First-principles data

[optB86b-vdW] PdHfS4 in P-3m1: total magnetic moment = 0.00 μB per formula unit
[optB86b-vdW] orthorhombic SiCl₂ in Pnma: total magnetic moment = 0.00 μB per formula unit
[r2SCAN+U+rVV10] trigonal FeMoCl₆ in P3̄1c (remark: the magnetic order is undecided): total magnetic moment = 0.00 μB per formula unit
[r2SCAN meta-GGA] GdOF in C2/m: total magnetic moment = 0.00 μB per formula unit